Calculated properties

ordered CdSe$_{0.25}$S$_{0.75}$ (space group R3m, No. 160), substitutional fluorine impurity at the sulfur site, 3a (0, 0, 0.56) by HSE => transition level above valence band (+1/0) 1.69 eV, transition level below conduction band (+1/0) 0.02 eV
MgGeN$_{2}$ (magnesium germanium nitride) (space group Cm, No. 8), substitutional lithium impurity at the magnesium site, 2a (0.25, 0, 0.75) by r²SCAN with HSE06 band edges (remark: further charges may be stable) => transition level above valence band (0/-1) 0.82 eV, transition level below conduction band (0/-1) 1.94 eV
CdMgSi$_{2}$As$_{4}$ (space group I$\bar{4}$, No. 82), magnesium monovacancy by DD-RSH-CAM (remark: further charges may be stable) => transition level above valence band (-1/-2) 0.70 eV, transition level below conduction band (-1/-2) 1.24 eV
Pb$_{2}$BO$_{3}$Br (space group P321, No. 150), interstitial hydrogen by r²SCAN with HSE06 band edges => transition level above valence band (+1/-1) 2.71 eV, transition level below conduction band (+1/-1) 1.57 eV
ordered MgTe$_{0.5}$Se$_{0.5}$ (space group P3m1, No. 156), substitutional lithium impurity at the magnesium site, 1a (0, 0, 0) by DD-RSH-CAM (remark: further charges may be stable) => transition level above valence band (+1/0) 0.11 eV, transition level below conduction band (+1/0) 3.27 eV, transition level above valence band (0/-1) 0.52 eV, transition level below conduction band (0/-1) 2.86 eV
Ta$_{2}$Bi$_{4}$O$_{11}$ (space group P$\bar{1}$, No. 2), substitutional chlorine impurity at the oxygen site, Wyckoff site 2i, x = 0.09, y = 0.61, z = 0.12 by r²SCAN with HSE06 band edges => transition level above valence band (+1/-1) 3.06 eV, transition level below conduction band (+1/-1) 1.00 eV
CaSnB$_{2}$O$_{6}$ (space group R$\bar{3}$, No. 148), antisite tin on the calcium sublattice by r²SCAN with HSE06 band edges (remark: further charges may be stable) => transition level above valence band (+2/0) 2.97 eV, transition level below conduction band (+2/0) 2.92 eV
Ba2TmNbO6 (space group Fm-3m), N on O's site by HSE (remark: further charges may be stable; 4f levels left out) => transition level above valence band (+3/+2) 1.01 eV, transition level below conduction band (+3/+2) 3.49 eV, transition level above valence band (+2/+1) 1.68 eV, transition level below conduction band (+2/+1) 2.82 eV, transition level above valence band (+1/-1) 1.69 eV, transition level below conduction band (+1/-1) 2.80 eV
In$_{2}$Te$_{3}$ (indium(III) telluride) (space group I4$_{1}$md, No. 109), substitutional zinc impurity at the indium site by r²SCAN+rVV10 with HSE06 band edges (remark: further charges may be stable) => transition level above valence band (0/-1) 0.40 eV, transition level below conduction band (0/-1) 1.51 eV
Ni$_{3}$Ta$_{2}$S$_{8}$ (space group Pbam, No. 55), nickel self-interstitial by r²SCAN with HSE06 band edges (remark: further charges may be stable) => transition level above valence band (+1/0) 0.87 eV, transition level below conduction band (+1/0) 0.22 eV
SiSe$_{2}$ (silicon diselenide) (space group I4/mcm, No. 140), substitutional boron impurity at the silicon site by HSE => transition level above valence band (0/-1) 0.84 eV, transition level below conduction band (0/-1) 1.67 eV
beta-Ga2O3 (space group C2/m), Pb on Ga's site, site 4i at 0.34 0 0.19 by HSE (remark: further charges may be stable) => transition level above valence band (+1/-1) 3.40 eV, transition level below conduction band (+1/-1) 0.81 eV